At the PBEsol on HSE06 bands + spin-orbit coupling level, wurtzite beryllium monosulfide [P63mc, #186] shows a μ_h (∥ c, 300 K) of 128.3 cm² V⁻¹ s⁻¹.